DFT results

Task: estimate the PBEsol result for B6PN3Sb2 (P3m1, trigonal).
Answer: unit cell volume (Z = 1) 124.8 Å³ and volume per atom 10.40 Å³

Task: estimate the PET-MAD-S 1.6 (machine-learned potential) result for TiPd2 (Fmmm, orthorhombic).
Answer: unit cell volume 183.0 Å³, number of atoms in the cell 12 and volume per atom 15.25 Å³